Within r2SCAN+rVV10, 151Eu Mössbauer spectroscopy of C$_{8}$H$_{7}$EuO$_{9}$S (space group P$\bar{1}$) is found to have an isomer shift against EuF3 (Eu) of 0.7 mm/s. 151Eu Mössbauer spectroscopy of CsEuI$_{2}$Cl (space group P4/mbm) was studied in r2SCAN+rVV10, where its isomer shift against EuF3 (Eu) equals -13.3 mm/s, its quadrupole coupling (Eu) equals -16.59 mm/s, its field gradient Vzz (Eu) equals -13.2 ×10²¹ V/m² and its field gradient's asymmetry (Eu) equals 0.00.